Calculated properties

formula, symmetry, functional, remark, E_f [eV per atom]
tetragonal CaMgAgAu4, I-4m2, DFT (LDA), doubtful: it includes the strain energy of another functional's geometry, -0.50